Calculated properties

## Ba₃InB₃O₉ (R-3, rhombohedral)
hybrid DFT (HSE06) results
computed energy band gap: 5.46 eV